{"formula": "a-Ge12Se64Te24", "xc": "r2SCAN+rVV10", "remark": "a learned potential made the glass", "density [g/cm³]": 4.687, "Young's modulus [GPa]": 15.720, "mean coordination": 2.287, "mean bond length [Å]": 2.473, "formation energy [eV/atom]": -0.008}
{"formula": "Gd3O4", "sg": "P-3m1", "xc": "r²SCAN", "density [g/cm³]": 8.39, "energy above competing phases [meV/atom]": 39, "cohesive energy [eV/atom]": 6.85, "states at Fermi level [per eV per atom]": 0.03}
{"formula": "Ca7ZrN6", "sg": "Ibam", "xc": "r²SCAN", "density [g/cm³]": 3.13, "energy above competing phases [meV/atom]": 58, "cohesive energy [eV/atom]": 4.64}
{"formula": "CeGa2", "sg": "P6/mmm", "xc": "r²SCAN", "density [g/cm³]": 6.83}
{"formula": "SrMg8Al4", "sg": "I4/mmm", "xc": "r²SCAN", "density [g/cm³]": 2.27, "energy above competing phases [meV/atom]": 17, "cohesive energy [eV/atom]": 2.38, "states at Fermi level [per eV per atom]": 0.40}
{"formula": "a-Sn0.53Zn0.4Ge0.07O1.6", "xc": "r2SCAN+rVV10", "remark": "a learned potential made the glass", "density [g/cm³]": 6.159, "Young's modulus [GPa]": 111.657, "mean coordination of the cations": 5.178, "mean bond length [Å]": 2.027, "formation energy [eV/atom]": -1.695}
{"formula": "Zn3O2(CO3)", "sg": "P63/mmc", "xc": "r2SCAN+rVV10", "density [g/cm³]": 4.66, "energy above competing phases [meV/atom]": 238, "cohesive energy [eV/atom]": 4.40}
{"formula": "UCo2In", "sg": "Fm-3m", "xc": "GGA-PBEsol", "remark": "doubtful", "density [g/cm³]": 12.32}
{"formula": "LiB6C", "sg": "Amm2", "xc": "r2SCAN+rVV10", "density [g/cm³]": 2.35, "energy above competing phases [meV/atom]": -39, "cohesive energy [eV/atom]": 6.17}
{"formula": "Ga3Br5", "sg": "C2/m", "xc": "r2SCAN+rVV10", "density [g/cm³]": 4.13, "energy above competing phases [meV/atom]": 18, "cohesive energy [eV/atom]": 2.83}
{"formula": "amorphous Ge29Sb20Se51", "xc": "r2SCAN+rVV10", "remark": "a learned potential made the glass", "density [g/cm³]": 4.90}
{"formula": "Ba3GaN3", "sg": "P21/c", "xc": "r²SCAN", "density [g/cm³]": 6.22, "cohesive energy [eV/atom]": 3.97}
{"formula": "Ag3SbO3", "sg": "C2/m", "xc": "r2SCAN+rVV10", "density [g/cm³]": 7.79, "energy above competing phases [meV/atom]": 21, "cohesive energy [eV/atom]": 3.81, "states at Fermi level [per eV per atom]": 0.08}
{"formula": "CoThCl6", "sg": "C2/c", "xc": "r2SCAN+U", "density [g/cm³]": 4.03, "energy above competing phases [meV/atom]": 7}
{"formula": "Hf4C3N", "sg": "R-3m", "xc": "r2SCAN+rVV10", "density [g/cm³]": 12.98, "energy above competing phases [meV/atom]": 9, "cohesive energy [eV/atom]": 8.22, "states at Fermi level [per eV per atom]": 0.14}
{"formula": "LiNa2VSe4", "sg": "I-42m", "xc": "HSE", "density [g/cm³]": 3.408, "mean distance to the nearest neighbour [Å]": 2.490, "lattice constant a [Å]": 7.813, "lattice constant c [Å]": 6.701, "mean distance from the Li site to its 8 nearest neighbours [Å]": 3.172}
{"formula": "amorphous Si61Zr39 oxide", "xc": "r2SCAN+rVV10", "remark": "a learned potential made the glass", "density [g/cm³]": 3.36}
{"formula": "a-HfAlSiZrOxNy (Hf:Al:Si:Zr = 76:14:5:5, O:N = 67:33)", "xc": "r2SCAN+rVV10", "remark": "a learned potential made the glass", "density [g/cm³]": 8.73}
{"formula": "LaNiB", "sg": "Pbca", "xc": "r²SCAN", "density [g/cm³]": 6.75, "energy above competing phases [meV/atom]": 12, "cohesive energy [eV/atom]": 5.34, "states at Fermi level [per eV per atom]": 0.44}
{"formula": "ZrNbBe2", "sg": "Amm2", "xc": "r²SCAN", "density [g/cm³]": 5.68, "energy above competing phases [meV/atom]": 113, "cohesive energy [eV/atom]": 4.99, "states at Fermi level [per eV per atom]": 0.84}
{"formula": "Be4ZnTe5", "sg": "R-3m", "xc": "r²SCAN", "density [g/cm³]": 6.059, "mean distance to the nearest neighbour [Å]": 2.656, "lattice constant a [Å]": 3.839, "lattice constant c [Å]": 47.63, "mean distance from the Be site to its 6 nearest neighbours [Å]": 2.698}
{"formula": "Ac4NiMn3O12", "sg": "R-3", "xc": "r2SCAN+U", "density [g/cm³]": 8.88, "energy above competing phases [meV/atom]": 0}
{"formula": "Sc4SbS3", "sg": "P63/mmc", "xc": "r2SCAN+rVV10", "density [g/cm³]": 4.31, "energy above competing phases [meV/atom]": 31, "cohesive energy [eV/atom]": 5.49, "states at Fermi level [per eV per atom]": 0.52}
{"formula": "Ni3Au2AgGa2", "sg": "Amm2", "xc": "r²SCAN", "density [g/cm³]": 12.00, "mean distance to the nearest neighbour [Å]": 2.602, "lattice constant a [Å]": 4.231, "lattice constant b [Å]": 5.609, "lattice constant c [Å]": 9.533, "mean distance from the Ga site to its 12 nearest neighbours [Å]": 2.700}